Calculated properties

Calculations on SrSiP2 (I-42d) with r²SCAN (remark: signs depend on the cell's orientation) yield an ionic contribution to the electro-optic coefficient r63 of -1.69 pm/V and an ionic contribution to the electro-optic coefficient r41 of -0.35 pm/V.
Calculations on CaZr(SO4)3 (R3c) with r²SCAN (remark: signs depend on the cell's orientation) yield an ionic contribution to the electro-optic coefficient r13 of -1.36 pm/V, an ionic contribution to the electro-optic coefficient r22 of -0.72 pm/V, an ionic contribution to the electro-optic coefficient r33 of 0.62 pm/V and an ionic contribution to the electro-optic coefficient r51 of -0.19 pm/V.
Calculations on the yttrium tungsten nitride YWN₃ (Ama2) with r²SCAN (remark: signs depend on the cell's orientation) yield an ionic contribution to the electro-optic coefficient r23 of -1.72 pm/V, an ionic contribution to the electro-optic coefficient r42 of 0.51 pm/V, an ionic contribution to the electro-optic coefficient r33 of 0.58 pm/V, an ionic contribution to the electro-optic coefficient r51 of 0.16 pm/V and an ionic contribution to the electro-optic coefficient r13 of 0.51 pm/V.
With r²SCAN, we obtain for RuAsP (Pmn2₁) (remark: signs depend on the cell's orientation) an ionic contribution to the electro-optic coefficient r33 of 0.60 pm/V, an ionic contribution to the electro-optic coefficient r13 of 1.41 pm/V, an ionic contribution to the electro-optic coefficient r23 of 0.74 pm/V, an ionic contribution to the electro-optic coefficient r51 of 0.34 pm/V and an ionic contribution to the electro-optic coefficient r42 of 0.03 pm/V.
Calculations on Cd₂SeS (P3m1) with r2SCAN and r2SCAN+rVV10 (remark: signs depend on the cell's orientation) yield an ionic contribution to the electro-optic coefficient r33 of 1.03 pm/V, an ionic contribution to the electro-optic coefficient r13 of -0.58 pm/V, an ionic contribution to the electro-optic coefficient r51 of -0.52 pm/V and an ionic contribution to the electro-optic coefficient r22 of -0.08 pm/V.
With r²SCAN, we obtain for La₆Al₂SiS₁₄ (P3) (remark: signs depend on the cell's orientation) an ionic contribution to the electro-optic coefficient r33 of -1.31 pm/V, an ionic contribution to the electro-optic coefficient r11 of -0.30 pm/V, an ionic contribution to the electro-optic coefficient r22 of -0.15 pm/V, an ionic contribution to the electro-optic coefficient r13 of 0.05 pm/V, an ionic contribution to the electro-optic coefficient r41 of 0.05 pm/V and an ionic contribution to the electro-optic coefficient r51 of 0.11 pm/V.
With r2SCAN and r2SCAN+rVV10, we obtain for Ba₂Ca₂SbAsO (I4mm) (remark: signs depend on the cell's orientation) an ionic contribution to the electro-optic coefficient r13 of 3.28 pm/V, an ionic contribution to the electro-optic coefficient r33 of -0.67 pm/V and an ionic contribution to the electro-optic coefficient r51 of -0.26 pm/V.
With r²SCAN, we obtain for the magnesium indium tantalum nitride Mg₂InTaN₄ (I4̄2m) (remark: signs depend on the cell's orientation) an ionic contribution to the electro-optic coefficient r41 of 0.39 pm/V and an ionic contribution to the electro-optic coefficient r63 of 0.04 pm/V.
With r2SCAN and r2SCAN+rVV10, we obtain for Sr₂ZnAsP (Cmc2₁) (remark: signs depend on the cell's orientation) an ionic contribution to the electro-optic coefficient r42 of -0.37 pm/V, an ionic contribution to the electro-optic coefficient r13 of 0.41 pm/V, an ionic contribution to the electro-optic coefficient r23 of 0.85 pm/V, an ionic contribution to the electro-optic coefficient r51 of 0.02 pm/V and an ionic contribution to the electro-optic coefficient r33 of -1.35 pm/V.